## Sc3CoRh2 (P4/mmm)
DFT (r2SCAN) results
Sc–Co nearest-neighbor distance: 2.73 Å
Sc–Rh nearest-neighbor distance: 2.77 Å

## anti-ThCr2Si2-type Gd2BiO2, +3% [100]/[001] shear strain
DFT (PBEsol) results
DOS within ~0.2 eV of E_F: 0.140 states/eV per atom
DOS spin polarization near E_F: -10.76 %
largest local spin magnetic moment μ_spin: 6.829 Bohr magnetons
strain-induced change in total energy: 1.470 meV atom⁻¹
shear stress σ_s: 0.777 GPa

## MnSnF4 (P-1)
r2SCAN+U results
Mn spin moment magnitude (with SOC): 4.23 Bohr magnetons

## Zr3Ru4P4 (Immm)
DFT (r2SCAN) results
Zr 4d partial density of states at the Fermi level per eV per Zr atom: 0.47
Ru 4d partial density of states at the Fermi level per eV per Ru atom: 0.58
P 3p partial density of states at the Fermi level per eV per P atom: 0.13

## Li2NiSi2 (I41/amd)
hybrid DFT (HSE06) results
density: 2.65 g/cm3
decomposition energy (negative if stable): 93 meV atom⁻¹

## C26H32N2 (P-1)
r2SCAN+rVV10 results
elastic constant C11: 22.6 GPa
elastic constant C12: 14.5 GPa
elastic constant C13: 4.5 GPa
elastic constant C22: 18.7 GPa
elastic constant C23: 8.6 GPa
elastic constant C33: 27.7 GPa

## Pt3InB (R-3m)
DFT (r2SCAN) results
elastic constant C11: 342 GPa
elastic constant C12: 145 GPa
elastic constant C13: 100 GPa
elastic constant C33: 119 GPa
elastic constant C44: 16.9 GPa
elastic constant C14: 1.7 GPa

## Ti4CoSi (P4/mcc)
DFT (r2SCAN) results
formation energy: -0.40 eV/atom

## C5H5BF3NO (P-1)
r2SCAN+rVV10 results
energy separation ΔE to the next valence band: 0.01 eV

## CuZn(OH)3Cl (P21/m)
hybrid DFT (HSE06) results
calculated band gap of the monolayer: 3.98 eV

## Ba2AlTaO6 (Fm-3m), at 600 K
DFT (r2SCAN) results
size of cubic forces relative to harmonic forces in per cent for classical thermal motion: 18
Γ_4ph as a percentage of Γ_total for heat-carrying phonons: 8
100 × κ_C/(κ_P + κ_C): 13

## Fe2AlB2 (P4/mbm)
DFT (r2SCAN) results
main component V_zz of the EFG tensor at Fe: 1.99 ×10²¹ V/m²
EFG asymmetry (Fe): 0.50
main component V_zz of the EFG tensor at Al: 0.26 ×10²¹ V/m²
EFG asymmetry (Al): 0.00
Al quadrupolar coupling constant C_Q (absolute value): 0.922 MHz
highest-frequency Al NQR line: 0.277 MHz